Calculated properties

Within r²SCAN+rVV10, YScH2Cl4 (space group P-6m2) is found to have a mean Bader basin volume (Y) of 12.7 Å³, a mean Bader basin volume (Sc) of 9.8 Å³, a mean Bader basin volume (H) of 6.6 Å³ and a mean Bader basin volume (Cl) of 27.4 Å³.
Within r²SCAN, orthorhombic MoErB4 (space group Pbam, #55) is found to have a mean Bader basin volume (Er) of 13.2 Å³, a mean Bader basin volume (Mo) of 13.1 Å³ and a mean Bader basin volume (B) of 9.0 Å³.
monoclinic Zr2NiSe6 (space group C2/m, #12) was studied in r²SCAN+rVV10, where its mean Bader basin volume (Ni) equals 13.8 Å³, its mean Bader basin volume (Zr) equals 13.3 Å³ and its mean Bader basin volume (Se) equals 28.2 Å³.
Within r²SCAN, orthorhombic AlGaSc (space group Immm, #71) is found to have a mean Bader basin volume (Sc) of 12.1 Å³, a mean Bader basin volume (Ga) of 24.9 Å³ and a mean Bader basin volume (Al) of 16.3 Å³.
rhombohedral BaPdP2O8 (space group R-3, #148) was studied in r²SCAN, where its mean Bader basin volume (Ba) equals 24.1 Å³, its mean Bader basin volume (Pd) equals 10.6 Å³, its mean Bader basin volume (P) equals 2.9 Å³ and its mean Bader basin volume (O) equals 13.9 Å³.
trigonal BiCaTlI6 (space group P312, #149) was studied in r²SCAN+rVV10, where its mean Bader basin volume (Tl) equals 33.4 Å³, its mean Bader basin volume (Ca) equals 14.6 Å³, its mean Bader basin volume (Bi) equals 24.5 Å³ and its mean Bader basin volume (I) equals 53.0 Å³.
Within r²SCAN, LaPd6Sb4 (space group P-6m2) is found to have a mean Bader basin volume (La) of 22.7 Å³, a mean Bader basin volume (Pd) of 18.6 Å³ and a mean Bader basin volume (Sb) of 21.0 Å³.
trigonal NpCdKCl6 (space group P-31c, #163) was studied in r²SCAN+U, where its mean Bader basin volume (K) equals 22.6 Å³, its mean Bader basin volume (Cd) equals 15.9 Å³, its mean Bader basin volume (Np) equals 21.6 Å³ and its mean Bader basin volume (Cl) equals 35.9 Å³.
tetragonal Pt6VMg (space group P4/mmm, #123) was studied in r²SCAN, where its mean Bader basin volume (Mg) equals 5.0 Å³, its mean Bader basin volume (V) equals 8.9 Å³ and its mean Bader basin volume (Pt) equals 17.6 Å³.
monoclinic AcYTl2S4 (space group P2/m, #10) was studied in r²SCAN+rVV10, where its mean Bader basin volume (Tl) equals 31.2 Å³, its mean Bader basin volume (Y) equals 15.1 Å³, its mean Bader basin volume (Ac) equals 24.2 Å³ and its mean Bader basin volume (S) equals 31.2 Å³.
monoclinic Ga2InMg8 (space group C2/m, #12) was studied in r²SCAN, where its mean Bader basin volume (Mg) equals 9.3 Å³, its mean Bader basin volume (In) equals 56.6 Å³ and its mean Bader basin volume (Ga) equals 50.7 Å³.
Sr2Pt3Al8 (space group P42/nmc) was studied in r²SCAN, where its mean Bader basin volume (Sr) equals 19.5 Å³, its mean Bader basin volume (Pt) equals 38.4 Å³ and its mean Bader basin volume (Al) equals 11.1 Å³.